First-principles data

Ba2ThRuO6 (C2/m); r2SCAN meta-GGA; size of the spin moment per ruthenium atom with spin-orbit interaction included: 1.12 Bohr magnetons
Sr3CoFe2O9 (C2/m); r2SCAN+U; shear modulus: 94.0 GPa; E: 233 GPa; Poisson coefficient: 0.24; volumetric mass density: 5.60 g/cc; bulk modulus −V(∂P/∂V): 149 GPa; A^U: 0.04